At the HSE06, on the structure from r2SCAN, of the electrons alone, at long wavelengths level, KScSe2 [R-3m] shows a refractive index in HSE06 of 2.328 and a birefringence in HSE06 of 0.372.